Simulation summary

crystal	space group	system	functional	remark	result
Cu2 In2 Pd1 Pt1 Zr2	No. 115	1:1 superlattice	GGA-PBEsol	-	DOS within ~0.4 eV of E<sub>F</sub> 0.427 states/eV per atom
In2Au2Sn	P-3m1	Li substituting for Au, 1 in 12	r²SCAN	-	DOS within ~0.4 eV of E<sub>F</sub> 0.364 states/eV per atom
PuAl3	Pm-3m	-	mBEEF	-	DOS within ~0.4 eV of E<sub>F</sub> 0.988 states/eV per atom; maximum local spin moment 5.418 μ_B
Ga1 Ir2 Ni1	No. 225	-	r²SCAN	-	DOS within ~0.4 eV of E<sub>F</sub> 0.648 states/eV per atom; spin polarisation near the Fermi level -54.15 %; maximum local spin moment 1.072 μ_B
Al1 Ir1 Li1 Nb1	No. 111	-	DFT-LDA	-	DOS within ~0.4 eV of E<sub>F</sub> 0.260 states/eV per atom
Ge1 Hf1 Se8 Si1 Zr1	No. 82	1:1 superlattice	r²SCAN	-	DOS within ~0.4 eV of E<sub>F</sub> 0.196 states/eV per atom
FePdPt2Ni4	P-4m2	at 12 GPa	r²SCAN	-	DOS within ~0.4 eV of E<sub>F</sub> 0.810 states/eV per atom; spin polarisation near the Fermi level -62.74 %; maximum local spin moment 3.157 μ_B
Ni1 Rh2 Sc1	No. 123	point defect Pt<sub>Ni</sub>, 1 out of 8	rMS-RPBEl	-	DOS within ~0.4 eV of E<sub>F</sub> 0.954 states/eV per atom
C15 TiCo<sub>2</sub>	-	-	DFT-LDA	-	DOS within ~0.4 eV of E<sub>F</sub> 1.402 states/eV per atom
Zr5Sb3	P63/mcm	neutral Zr interstitial, 32-atom cell	DFT-LDA	-	DOS within ~0.4 eV of E<sub>F</sub> 0.753 states/eV per atom
As2 Bi3 Sb1 Y6	No. 12	-1.5% [100] uniaxial strain	MS1	-	DOS within ~0.4 eV of E<sub>F</sub> 0.148 states/eV per atom
Cu8 In3 Ni4 Sn1	No. 107	-	HISS	-	DOS within ~0.4 eV of E<sub>F</sub> 0.293 states/eV per atom
Co1 Ni2 Pt1 Si4	No. 38	Amm2 atomic arrangement with 50% mixed pairs	GGA-PBEsol	doubtful: it relaxed to a cell whose proportions differ from the given one's by over 8%	DOS within ~0.4 eV of E<sub>F</sub> 0.365 states/eV per atom; E − E(I4mm order, 100% unlike pairs) -19.76 meV atom⁻¹
C3 Nb1 Si2	No. 186	-	DFT-LDA	-	DOS within ~0.4 eV of E<sub>F</sub> 0.326 states/eV per atom
Ga3 Hf1 Rh6 Zr2	No. 71	P = 7.5 GPa	r²SCAN	-	DOS within ~0.4 eV of E<sub>F</sub> 0.278 states/eV per atom
Co2 P1 Si1 Y1	No. 107	-	optB86b-vdW	-	DOS within ~0.4 eV of E<sub>F</sub> 0.680 states/eV per atom; spin polarisation near the Fermi level 8.34 %; maximum local spin moment 0.213 μ_B
Au1 Hf5 Sn1 Zr1	No. 25	-	r²SCAN	-	DOS within ~0.4 eV of E<sub>F</sub> 0.770 states/eV per atom; highest Γ-point phonon frequency of the simulation cell 244.7 cm-1; ΔH<sub>mix</sub> relative to Zr<sub>6</sub>AuSn (Pm-3) and Hf<sub>6</sub>AuSn (Pm-3) 2.150 meV atom⁻¹
ordered Sn<sub>0.4375</sub>Ge<sub>0.125</sub>Si<sub>0.4375</sub>	No. 3	neutral point defect Vac<sub>Sn</sub> (site 1 of 5), 32 atoms per supercell	GGA-PBEsol	doubtful: a label or description may not fit the structure that was computed	DOS within ~0.4 eV of E<sub>F</sub> 0.197 states/eV per atom
4Hb-TaS<sub>2</sub>	-	biaxial ε<sub>∥</sub> = +1%, (0001) plane	MVS	-	DOS within ~0.4 eV of E<sub>F</sub> 0.520 states/eV per atom
Ga2 Ge1 Ir4 Pb1 Sr4	No. 107	-	optB88-vdW	-	DOS within ~0.4 eV of E<sub>F</sub> 0.496 states/eV per atom
ZrP	R3m	-	HSE12s	-	DOS within ~0.4 eV of E<sub>F</sub> 0.216 states/eV per atom
Ga1 Pd4 Zn1 Zr2	No. 187	2:2 superlattice	DFT-LDA	-	DOS within ~0.4 eV of E<sub>F</sub> 0.574 states/eV per atom
B3 C1 Ni8	No. 89	(110)-plane biaxial strain: +2.4%, cell clamped out of plane	MS-B86bl	-	DOS within ~0.4 eV of E<sub>F</sub> 0.643 states/eV per atom
RhNi5In3Sn3	Pmm2	-	vdW-DF3-opt2	-	DOS within ~0.4 eV of E<sub>F</sub> 0.512 states/eV per atom
Al1 Ga2 Hf2	No. 43	-	GGA-PBEsol	-	DOS within ~0.4 eV of E<sub>F</sub> 0.493 states/eV per atom
Fe1 Mn4 Ni4 Ru3 Sn4	No. 215	-	AM05	-	DOS within ~0.4 eV of E<sub>F</sub> 0.687 states/eV per atom; spin polarisation near the Fermi level -4.69 %; maximum local spin moment 3.427 μ_B
Co6 Si1 V5	No. 65	-	BEEF-vdW	-	DOS within ~0.4 eV of E<sub>F</sub> 0.943 states/eV per atom; spin polarisation near the Fermi level 48.02 %; maximum local spin moment 1.212 μ_B
C2 Nb4 Sn1 Zn1	No. 187	point defect Cd<sub>Zn</sub>, 1 out of 4	r2SCAN+D3(BJ)-ATM+SOC	-	DOS within ~0.4 eV of E<sub>F</sub> 0.470 states/eV per atom
Cu1 Pd1 Sn2	No. 164	neutral point defect Cu<sub>Pd</sub>, 36 atoms per supercell	HSE	-	DOS within ~0.4 eV of E<sub>F</sub> 0.286 states/eV per atom
Cd1 Cu2 Se4 Sn1	No. 5	-	rev-vdW-DF2+SOC	-	DOS within ~0.4 eV of E<sub>F</sub> 0.473 states/eV per atom
Ga1 Mn1 Rh6	No. 47	point defect In<sub>Ga</sub>, 1 out of 4	r²SCAN	-	DOS within ~0.4 eV of E<sub>F</sub> 0.942 states/eV per atom; total spin moment m<sub>s</sub> of the cell 0.001 μ_B; maximum local spin moment 3.547 μ_B
As2 Nb5 P4 Ta1	No. 8	neutral point defect Vac<sub>As</sub> (site 2 of 2), 36 atoms per supercell	SG4	-	DOS within ~0.4 eV of E<sub>F</sub> 0.375 states/eV per atom